Within hybrid DFT (HSE06), TiRh4Al3 (P4/mmm) is found to have a cell volume (Z = 1) of 107.8 Å³ and a volume per atom of 13.47 Å³.

W5Mo3 (P2, No. 3) was studied in EAM (force field), where its cell volume equals 126.6 Å³ and its number of atoms in the cell equals 8.

Hf3ZrS5Te3 (P3m1, No. 156) was studied in rev-vdW-DF2, where its cell volume equals 299.2 Å³ and its number of formula units Z equals 1.

Within MACE-MPA-0 (machine-learned potential), Mg2RuSn (P6_3/mmc, No. 194) is found to have a cell volume of 158.2 Å³, a number of formula units Z of 2 and a volume per atom of 19.78 Å³.

Within DFT (r2SCAN), CrMnB4 (Immm, No. 71) is found to have a cell volume (12 atoms) of 94.68 Å³.

Within PET-OMat-S (machine-learned potential), CsInBr3 (Fm-3m, No. 225) is found to have a cell volume (Z = 8) of 1601 Å³.

Within HSEsol, AlInGa4P2As4 (C222) is found to have a cell volume of 535.3 Å³ and a number of formula units Z of 2.

Within DFT (r2SCAN), Ba2Ni2Ga3Ge (Cm, No. 8) is found to have a cell volume (16 atoms) of 349.0 Å³.

PbCaRu2O6 (I-42m, No. 121) was studied in DFT (PBEsol) (remark: doubtful), where its cell volume (20 atoms) equals 232.5 Å³ and its volume per atom equals 11.62 Å³.

Ga2SnGeS6 (Fdd2, No. 43) was studied in DFT (r2SCAN), where its cell volume equals 3912 Å³ and its number of formula units Z equals 16.

Within DFT (PBEsol), Al2S2Se (I4_1md, No. 109) is found to have a cell volume (Z = 4) of 479.4 Å³ and a volume per atom of 23.97 Å³.

AuInSn2 (P4/mmm, No. 123) was studied in DFT (PBEsol), where its cell volume equals 94.69 Å³ and its number of atoms in the cell equals 4.